{"formula": "MgAg2Sb", "sg": "I4/mmm", "xc": "DFT-r2SCAN", "energy above hull [meV/atom]": 138, "cohesive energy [eV/atom]": 2.58, "states at Fermi level [per eV per atom]": 0.26, "unenhanced Sommerfeld coefficient [mJ/(mol K²)]": 2.48, "density [g/cm³]": 7.51, "formation energy with spin-orbit coupling [eV/atom]": -0.077}
{"formula": "La5GeSi2", "sg": "I4/mcm", "xc": "DFT-r2SCAN", "energy above hull [meV/atom]": 3, "cohesive energy [eV/atom]": 4.84, "states at Fermi level [per eV per atom]": 0.64, "unenhanced Sommerfeld coefficient [mJ/(mol K²)]": 12.08, "density [g/cm³]": 5.99}